Computed values

formula; symmetry; theory; result
GdPb3; Pm-3m, cubic; r2SCAN; highest spin moment in any atom-centred sphere 7.18 μ_B
AmBa2O6Zr; P4/mmm, tetragonal; r2SCAN; highest spin moment in any atom-centred sphere 4.48 μ_B
Co2MnY2; Immm, orthorhombic; r2SCAN; highest spin moment in any atom-centred sphere 3.65 μ_B
Mn2Na4O5; Fddd, orthorhombic; r²SCAN+U; "highest spin moment in any atom-centred sphere 3.24 μ_B; energy by which the best altermagnetic configuration is favored over the best non-altermagnetic one -0.1 meV per magnetic atom"
CrEuGeO5; Pbam, orthorhombic; r²SCAN+U; "highest spin moment in any atom-centred sphere 6.08 μ_B; energy by which the best altermagnetic configuration is favored over the best non-altermagnetic one -13 meV per magnetic atom"
CaMo2O2(PO4)2; C2/c; r²SCAN+U; "highest spin moment in any atom-centred sphere 1.52 μ_B; avg. spin splitting (VBM − 1 eV to VBM) 0.435 eV; splitting between spin-up and spin-down bands averaged over the bottom 1 eV of empty states 0.16 eV"
YbPd3B; Pm-3m; r2SCAN; highest spin moment in any atom-centred sphere 0.36 μ_B
TiZn4Zr3; P4/mmm, tetragonal; r2SCAN; highest spin moment in any atom-centred sphere 0.36 μ_B
BrGdI; Pm, monoclinic; r²SCAN+rVV10; highest spin moment in any atom-centred sphere 7.39 μ_B
Na2Ba6Cr2Ru2O17; P63/mmc; r2SCAN; "highest spin moment in any atom-centred sphere 1.39 μ_B; energy by which the best altermagnetic configuration is favored over the best non-altermagnetic one -23 meV per magnetic atom"
ClHINp; R3m, rhombohedral; r²SCAN+rVV10; highest spin moment in any atom-centred sphere 3.36 μ_B
Ni2O8P2Sr; P-1, triclinic; r²SCAN+U; highest spin moment in any atom-centred sphere 1.71 μ_B
Y2Sc2BiP; I4mm; r2SCAN; highest spin moment in any atom-centred sphere 0.40 μ_B
Co3RhIr12; P4/mmm; r2SCAN; highest spin moment in any atom-centred sphere 2.05 μ_B
As2Cu5O12; P-1, triclinic; r2SCAN; highest spin moment in any atom-centred sphere 0.63 μ_B
NiO6PdY2; C2/m, monoclinic; r²SCAN+U; highest spin moment in any atom-centred sphere 1.61 μ_B
MgMn2RuC; P4/mmm; r2SCAN; "highest spin moment in any atom-centred sphere 3.12 μ_B; energy by which the best altermagnetic configuration is favored over the best non-altermagnetic one -189 meV per magnetic atom"
Co2Sn4Y3; C2/m, monoclinic; r2SCAN; highest spin moment in any atom-centred sphere 1.53 μ_B
Cm5Re2O12; C2/m, monoclinic; r2SCAN; highest spin moment in any atom-centred sphere 6.36 μ_B
Co5P2Sc; Immm, orthorhombic; r2SCAN; highest spin moment in any atom-centred sphere 1.40 μ_B
ThCr2Si2-type As2BaCo2; -; r2SCAN; highest spin moment in any atom-centred sphere 1.12 μ_B
LaNiPt; P-6m2, hexagonal; r2SCAN; highest spin moment in any atom-centred sphere 0.57 μ_B
Br3MoS; C2/c, monoclinic; r²SCAN+U+rVV10; "highest spin moment in any atom-centred sphere 1.49 μ_B; energy by which the best altermagnetic configuration is favored over the best non-altermagnetic one -0.8 meV per magnetic atom"
Al3Ti5Zn; P63/mcm, hexagonal; r2SCAN; highest spin moment in any atom-centred sphere 0.39 μ_B